r2SCAN predicts that MnRuBe4 in F-43m has a CIE 1976 lightness of 80, a CIELAB a* (+ red, − green) of -4, a b* value of 0.00 and a C* (CIELAB color) of 4.

r2SCAN gives LaTaB4 in P6/mmm a CIE 1976 lightness of 78, a CIELAB a* (+ red, − green) of 2, a b* value of -2 and a C* (CIELAB color) of 3.